Crystal  Space group  Functional  Remark  Result
LaHf2N3  P-3m1  DFT (PBEsol)  -  total spin moment 0.00 μB/formula unit
Al1 Ca1 Ga1 O4  #74  hybrid DFT (HSE06)  -  magnetic moment 0.00 μB per formula unit
ZrTeI2  C2/m  hybrid DFT (HSE06)  -  net moment per formula unit 0.00 μB
Co6 Ni1 P4  #187  DFT (r2SCAN)  -  total magnetic moment 0.00 μB per formula unit
Mn1 S4 Sn1 Zn1  #74  DFT (r2SCAN)  -  net magnetic moment 0.00 μB/formula unit
cubic BN  -  DFT (r2SCAN)  -  magnetic moment per formula unit 0.00 μB
Fe1 Nb1 O6 Pb2  #123  r²SCAN+rVV10  another spin order may be lower  total spin moment 4.84 μB/formula unit
Cl2 Cs2 I2 Sr1  #139  r²SCAN+rVV10  -  magnetic moment 0.00 μB/formula unit